Simulation summary

ScRu3Ga4 (space group Pmma) | r2SCAN | ΔE_hull 87 meV atom⁻¹ | cohesive energy per atom 4.70 eV per atom | N(EF) 0.40 per eV per atom | γ_band 7.52 mJ/(mol K²) | density 8.93 g cm⁻³
NaSrPu2Te4 (space group No. 10) | r2SCAN+rVV10 | ΔE_hull 9 meV atom⁻¹ | cohesive energy per atom 4.12 eV per atom | N(EF) 0.81 per eV per atom | γ_band 15.28 mJ/(mol K²) | density 6.79 g cm⁻³ | ΔEf with SOC -1.516 eV per atom